Computed values

K2CoO3 (space group Cmcm) / r2SCAN with spin–orbit coupling / orbital moments (spins along c, Co): 0.043 μB / orbital moments (spins along a, Co): 0.040 μB
trigonal CaZnVF6 (space group P-31c) / r2SCAN with spin–orbit coupling / orbital moments (spins along c, V): -0.027 μB / orbital moments (spins along [1 −1 0], V): -0.025 μB
tetragonal Ta2FeIr9 (space group P4/mmm) / r2SCAN with spin–orbit coupling / orbital moments (spins along c, Fe): 0.088 μB / orbital moments (spins along a, Ta): 0.002 μB / orbital moments (spins along a, Fe): 0.091 μB
tetragonal Fe6CoIr (space group P4/mmm) / r2SCAN with spin–orbit coupling / orbital moments (spins along c, Co): 0.071 μB / orbital moments (spins along a, Co): 0.071 μB